We ran r2SCAN on Ni$_6$Pt$_5$ (space group P1, triclinic) and found that its volume is 13.0 Å³/atom.

We ran r2SCAN on PdPt$_4$Ag$_4$ (space group I4/mmm, tetragonal) and found that its elastic constant (C11) is 251 GPa, its elastic constant (C12) is 106 GPa, its elastic constant (C13) is 146 GPa, its elastic constant (C33) is 215 GPa, its elastic constant (C44) is 73.0 GPa and its elastic constant (C66) is 26.1 GPa.

We ran r2SCAN with HSE06 band edges on an interstitial hydrogen atom in double perovskite Sr$_2$SmSbO$_6$ (under the most favorable growth conditions for the defect) (remark: further charges may be stable) and found that its formation energy with Fermi level in mid gap is 0.98 eV.

When RaAg$_2$SiSe$_4$ (space group I222, orthorhombic) is calculated with HSE06, the volume is 27.5 Å³/atom.

When PtNi$_3$Si$_4$ (space group Cmc2$_1$, orthorhombic) is calculated with r2SCAN, the volume is 12.8 Å³/atom.

We ran r2SCAN on ErNiSn (space group Pnma, orthorhombic) and found that its mean Bader charge (Er) is 1.55 e, its mean Bader charge (Ni) is -0.86 e and its mean Bader charge (Sn) is -0.69 e.

We ran r2SCAN and r2SCAN+rVV10 on La3CuSnSe7 (space group No. 173) and found that its electronic permittivity is 8.10, its ionic permittivity is 8.65, its refractive index is 2.85, its birefringence is 0.032, its reflectance below the gap is 0.230 and its electronic polarisability is 52.7 Å³ per formula unit.

When ordered Ba$_{0.8}$Ca$_{0.2}$ZrO$_3$ (space group P4/m, tetragonal) is calculated with r2SCAN, the formation energy is -3.56 eV/atom.

We ran r2SCAN on orthorhombic LaFeO$_3$(010) surface and found that its surface ionization energy is 5.20 eV.

When cubic SrN$_2$O$_6$(111)/hexagonal MoS$_2$(0001) is calculated with r2SCAN+rVV10 with HSE06 band edges, the valence offset (film less substrate) is -4.04 eV and the conduction offset (film less substrate) is 0.296 eV.

When SrPd$_2$In (space group R$\bar{3}$m, rhombohedral) is calculated with PBEsol, the lowest optical phonon at the zone centre (negative if imaginary) is 78.43 cm⁻¹, the resistivity from phonons at 300 K (in the basal plane) is 7.361 μΩ cm, the resistivity from phonons at 300 K (along c) is 25.72 μΩ cm, the electron-phonon coupling constant λ is 0.315 and the electrons' mean free path at 300 K is 11.89 nm.

We ran r2SCAN with HSE06 band edges on a nitrogen atom occupying an oxygen lattice site in LaTa$_3$O$_9$ (space group C2/m, monoclinic) (8j site at (0.01, 0.24, 0.77)) (remark: further charges may be stable) and found that its unpaired electrons (charge +3) is 0.00, its unpaired electrons (charge +2) is 1, its unpaired electrons (charge 0) is 1 and its unpaired electrons (charge -1) is 0.00.

We ran r2SCAN+SOC on Ca2PbSnS4 (space group P2/m) and found that its valence spin splitting is 0.00 meV, its valence spin splitting coefficient α is 0.00 eV Å, its conduction spin splitting is 0.00 meV and its conduction spin splitting coefficient α is 0.00 eV Å.

We ran r2SCAN on Zr$_{11}$Sb$_{18}$ (space group I$\bar{4}$2d, tetragonal) and found that its computed band gap with spin-orbit coupling is 0.00 eV.

When HfP2O6Cl2 (space group P-3m1) is calculated with HSE06 (remark: The exfoliation energy lies outside the usual range, so it may be wrong), the computed layer band gap is 6.82 eV.

When ordered BeTe$_{0.5}$Se$_{0.5}$ (space group P$\bar{4}$m2, tetragonal) is calculated with r2SCAN, the computed least direct gap with spin-orbit coupling is 2.04 eV.

When PbCeN (space group P4/nmm) is calculated with r2SCAN, the formation energy is -1.17 eV/atom.

When Zr$_6$VGa$_2$ (space group P$\bar{6}$2m, hexagonal) is calculated with r2SCAN, the magnetic moment is 0.08 μB/atom.

When Cr$_6$CN$_2$ (space group P$\bar{3}$1m, trigonal) is calculated with r2SCAN, the bulk modulus is 171 GPa.

We ran HSE06+SOC on n-type carriers in Li$_2$CdSiO$_4$ (space group Pmn2$_1$, orthorhombic) and found that its Seebeck coefficient at 300 K (doping 1e+18 per cm³) is -386 μV/K, its Seebeck coefficient at 300 K (doping 1e+19 per cm³) is -198 μV/K and its Seebeck coefficient at 300 K (doping 1e+20 per cm³) is -61 μV/K.

We ran TPSSh on C$_2$Cl$_4$N$_3$P (space group Cmcm, orthorhombic) and found that its computed smallest direct gap is 4.544 eV.

When Ba$_2$PtPd (space group P2$_1$/m, monoclinic) is calculated with r2SCAN, the lattice constant a is 6.229 Å, the lattice constant b is 4.678 Å, the lattice constant c is 8.799 Å, the density is 7.977 g/cm³, the mean distance to the nearest neighbour is 3.056 Å and the β of the conventional cell is 110.7 °.

We ran PBEsol+SOC on La$_3$Mg$_4$Y (space group P4/mmm, tetragonal) (remark: doubtful) and found that its density of states within about 0.2 eV of the Fermi level is 1.018 states/eV per atom.

When LaIrIn (space group C2/m, monoclinic) is calculated with r2SCAN, the unscreened plasma energy of free electrons is 2.85 eV, the least unscreened plasma energy over polarisations is 2.32 eV, the lowest plasmon is 11.86 eV, the sunlight absorbed by an opaque piece is 47 %, the daylight through a 10 nm film is 25 % and the width of hyperbolic range is 0.00 eV.